DFT results

crystal & symmetry & theory & result \\
\hline
Fe3Si & Fm-3m, No. 225 & DFT-r2SCAN & conventional cell volume (Z = 4) 177.1 Å³ \\
cubic CsSnBr3 & - & DFT-PBEsol & unit cell volume 193.4 Å³; number of formula units Z 1 \\
CoNiAl2 & P2_1, No. 4 & MEAM (force field) & unit cell volume 99.71 Å³; number of formula units Z 2 \\
Sr2GaVO6 & P4/mmm, No. 123 & DFT-PBEsol & cell volume 114.4 Å³; number of atoms in the cell 10 \\
TaVO5 & I4mm, No. 107 & DFT-PBEsol & unit cell volume 236.8 Å³; number of formula units Z 2 \\
Zn2AlNO2 & Cmc2_1, No. 36 & MACE-MPA-0 (machine-learned potential) & unit cell volume 279.6 Å³; number of formula units Z 4 \\
C5H10Ag2N4S2 & P2/c, No. 13 & r2SCAN+rVV10 & volume of the unit cell 520.7 Å³; number of atoms in the cell 46 \\
WSSe & P-6m2 & optB88-vdW & unit cell volume (6 atoms) 119.3 Å³; volume per atom 19.89 Å³ \\
Zr3Hf2O10 & C2/m, No. 12 & MACE-MPA-0 (machine-learned potential) & cell volume 336.5 Å³; number of formula units Z 2 \\
EuIrAl4Si2 & P4/mmm, No. 123 & DFT-r2SCAN & conventional cell volume 144.6 Å³; number of atoms in the cell 8; volume per atom 18.07 Å³ \\
InGaPBi & P222_1, No. 17 & DFT (LDA) & cell volume (8 atoms) 218.7 Å³; volume per atom 27.34 Å³ \\
NaHf2N3 & P-3m1, No. 164 & PET-MAD-S 1.6 (machine-learned potential) & unit cell volume (Z = 1) 74.94 Å³ \\